Simulation summary

Compound	Symmetry	Method	Result
monoclinic Sn$_{3}$S$_{2}$Se$_{4}$	Cm	PBE+D3(BJ)	cell volume V 440.4 Å³; number of formula units Z 2
orthorhombic Au$_{3}$InSn$_{3}$Bi	Pmmm	DFT-PBEsol	unit cell volume 194.9 Å³; number of formula units Z 1; volume per atom 24.36 Å³